Cd<sub>2</sub>CoGeO<sub>5</sub> [P2<sub>1</sub>] | PBE+U (remark: another spin order may be lower) | total spin moment per formula unit: 3.00 μB
W<sub>2</sub>Fe<sub>3</sub>Co [R-3m] | r2SCAN | total spin moment per formula unit: 9.04 μB
Ti<sub>2</sub>NbO<sub>6</sub> [P4<sub>2</sub>/mnm] | r2SCAN | total spin moment per formula unit: 1.00 μB
LiTiIrO4 [Imma] | r2SCAN | total spin moment per formula unit: 0.00 μB
WMo2Rh6Zn [P21/m] | PBE | total spin moment per formula unit: 0.00 μB
CaLuNi<sub>8</sub>B<sub>2</sub> [P6/mmm] | r2SCAN | total spin moment per formula unit: 0.00 μB
CsCaAuHg3 [P6/mmm] | r2SCAN | total spin moment per formula unit: 0.00 μB
Pt<sub>3</sub>GaB [Cmcm] | r2SCAN | total spin moment per formula unit: 0.00 μB
ordoñezite (ZnSb<sub>2</sub>O<sub>6</sub>) | HSE06 | total spin moment per formula unit: 0.00 μB
polydymite (Ni<sub>3</sub>S<sub>4</sub>) | rVV10 | total spin moment per formula unit: 0.00 μB
Ga2Se5 [Cc] | optB86b-vdW | total spin moment per formula unit: 0.00 μB
Ni<sub>4</sub>AlAs<sub>2</sub> [P4<sub>2</sub>/mnm] | r2SCAN | total spin moment per formula unit: 0.00 μB
Y<sub>2</sub>Sc<sub>3</sub>Rh<sub>2</sub> [C2/m] | PBEsol | total spin moment per formula unit: 0.00 μB
MgCu<sub>2</sub>ZnO<sub>4</sub> [Pmm2] | r2SCAN+rVV10 (remark: another spin order may be lower) | total spin moment per formula unit: 1.51 μB
MnFe<sub>6</sub>Al<sub>5</sub> [Cmmm] | r2SCAN (remark: doubtful: it relaxed to a cell whose proportions differ from the given one's by over 8%; other calculations of this phase find no net moment) | total spin moment per formula unit: 16.02 μB
FeTe [I-4m2] | r2SCAN+rVV10 (remark: the magnetic order is undecided) | total spin moment per formula unit: 0.00 μB